{"compound": "CsCrTe2", "space_group": "R-3m", "method": "HSEsol", "remark": "other calculations of this phase find no net moment", "total spin moment [μB per formula unit]": 3.0}
{"compound": "Ti₆Si₂B", "space_group": "P6̄2m", "method": "r2SCAN", "total spin moment [μB per formula unit]": 0.00}
{"compound": "Ac₆OsI₁₀", "space_group": "P1̄", "method": "r²SCAN+rVV10", "total spin moment [μB per formula unit]": 0.00}
{"compound": "high-pressure clinoenstatite (MgSiO3)", "space_group": "C2/c", "method": "r2SCAN", "total spin moment [μB per formula unit]": 0.00}
{"compound": "cubic Ag₃PO₄", "method": "r2SCAN", "total spin moment [μB per formula unit]": 0.00}
{"compound": "SrBeF₄", "space_group": "I4₁/a", "method": "r2SCAN", "total spin moment [μB per formula unit]": 0.00}
{"compound": "KCu₆P₂", "space_group": "P4/mmm", "method": "r2SCAN", "total spin moment [μB per formula unit]": 0.00}
{"compound": "V₃Al₃Bi₂Sb", "space_group": "C2", "method": "TPSS", "remark": "another spin order may be lower", "total spin moment [μB per formula unit]": 2.32}
{"compound": "cubic CsSnI₃", "method": "r2SCAN", "total spin moment [μB per formula unit]": 0.00}
{"compound": "Au₉Ti₂₄N₁₆", "space_group": "Cm", "method": "r2SCAN", "total spin moment [μB per formula unit]": 0.00}
{"compound": "NaCa₂Co₃O₉", "space_group": "P3̄c1", "method": "r2SCAN", "remark": "the magnetic order is undecided", "total spin moment [μB per formula unit]": 8.24}
{"compound": "L12 VRh₃", "method": "r2SCAN", "total spin moment [μB per formula unit]": 0.00}